First-principles data

compound; symmetry; functional; remark; result; lab value
Ba₄CePu₃O₁₂; No. 8; r²SCAN+U; -; "energy above the ground-state hull 17 meV per atom; crystallographic density D_x 7.85 g/cm3"; -
MoNF₃; No. 2; r²SCAN+rVV10; -; "energy above the ground-state hull 84 meV per atom; cohesion energy 4.71 eV/atom; crystallographic density D_x 3.76 g/cm3"; -
LaHO; P4/nmm; r2SCAN; -; "energy above the ground-state hull 0.0 meV per atom; cohesion energy 5.44 eV/atom; crystallographic density D_x 5.56 g/cm3"; -
BaLaCoTaO₆; No. 8; r²SCAN+U; -; "energy above the ground-state hull 30 meV per atom; crystallographic density D_x 7.67 g/cm3; ΔH_f (incl. SOC) -3.084 eV/atom"; -
Li₃TbHo₂Se₆; No. 12; r2SCAN; 4f levels left out; "energy above the ground-state hull 0.0 meV per atom; crystallographic density D_x 5.91 g/cm3"; -
BiCm₃Sn₄O₁₄; No. 166; r2SCAN; -; "energy above the ground-state hull 3 meV per atom; cohesion energy 5.45 eV/atom; crystallographic density D_x 9.22 g/cm3; total magnetization 7 μB per formula unit; ΔH_f (incl. SOC) -2.395 eV/atom"; -
elpasolite Cs₂LiYBr₆; -; r²SCAN+rVV10; -; "energy above the ground-state hull 0.0 meV per atom; cohesion energy 3.74 eV/atom; crystallographic density D_x 4.24 g/cm3"; Cs2LiYBr6 (Fm-3m): density 4.1 g/cm³ (Ce-doped)
NbVO₄; No. 15; r²SCAN+U; -; "energy above the ground-state hull 78 meV per atom; crystallographic density D_x 5.65 g/cm3"; -
NaLiSeO₄; No. 82; r2SCAN; -; "energy above the ground-state hull 34 meV per atom; cohesion energy 3.86 eV/atom; crystallographic density D_x 2.78 g/cm3"; -
CuFeAlO₄; No. 20; r²SCAN+U; -; "energy above the ground-state hull 98 meV per atom; crystallographic density D_x 4.96 g/cm3"; -
ordered Cs₁.₅Na₀.₅AgP; No. 6; r²SCAN+rVV10; -; "energy above the ground-state hull 54 meV per atom; cohesion energy 2.49 eV/atom; crystallographic density D_x 4.52 g/cm3"; -
K₂InTiCl₆; No. 2; r²SCAN+U+rVV10; -; "energy above the ground-state hull 39 meV per atom; crystallographic density D_x 2.65 g/cm3"; -
NaCe5S8; I-4; r2SCAN; -; "energy above the ground-state hull 0.0 meV per atom; cohesion energy 5.51 eV/atom; crystallographic density D_x 5.02 g/cm3"; -
Ag₂TiV₂S₆; No. 12; r2SCAN; -; "energy above the ground-state hull 20 meV per atom; cohesion energy 4.39 eV/atom; crystallographic density D_x 4.07 g/cm3"; -
C₇H₁₀O₆; No. 4; r²SCAN+rVV10; -; "energy above the ground-state hull 199 meV per atom; cohesion energy 4.69 eV/atom; crystallographic density D_x 1.68 g/cm3"; -
HfGeSe₃; No. 62; r²SCAN+rVV10; -; "energy above the ground-state hull 14 meV per atom; cohesion energy 4.78 eV/atom; crystallographic density D_x 6.24 g/cm3; ΔH_f (incl. SOC) -1.008 eV/atom"; -
NaPb₂LaCl₈; No. 10; r²SCAN+rVV10; -; "energy above the ground-state hull 93 meV per atom; cohesion energy 3.80 eV/atom; crystallographic density D_x 3.90 g/cm3; ΔH_f (incl. SOC) -1.906 eV/atom"; -
FeSiF₆; No. 2; r²SCAN+U; -; "energy above the ground-state hull 0.0 meV per atom; crystallographic density D_x 3.59 g/cm3"; -
Cs₃RuOF₅; No. 107; r2SCAN; -; "energy above the ground-state hull 22 meV per atom; cohesion energy 4.04 eV/atom; crystallographic density D_x 4.70 g/cm3"; -
RbPuTiBr6; Cc; r²SCAN+U+rVV10; -; "energy above the ground-state hull 49 meV per atom; crystallographic density D_x 4.34 g/cm3; ΔH_f (incl. SOC) -1.755 eV/atom"; -
NiTiAsO₆; No. 163; r²SCAN+U; -; "energy above the ground-state hull 169 meV per atom; crystallographic density D_x 5.08 g/cm3"; -
PSeCl; No. 12; r²SCAN+rVV10; -; "energy above the ground-state hull 54 meV per atom; cohesion energy 2.89 eV/atom; crystallographic density D_x 3.05 g/cm3"; -
Tl₄V₃F₁₀; No. 139; r²SCAN+U; -; "energy above the ground-state hull 12 meV per atom; crystallographic density D_x 7.20 g/cm3; ΔH_f (incl. SOC) -2.475 eV/atom"; -
SrCaMnTe3; Cmcm; r²SCAN+rVV10; -; "energy above the ground-state hull 44 meV per atom; cohesion energy 3.99 eV/atom; crystallographic density D_x 4.92 g/cm3; ΔH_f (incl. SOC) -1.459 eV/atom"; -